{"formula": "Cu2Ga2Te3Se", "sg": "C2", "xc": "r2SCAN", "hole Fröhlich mass [m0]": 0.35, "me* (Fröhlich model) [m0]": 0.081}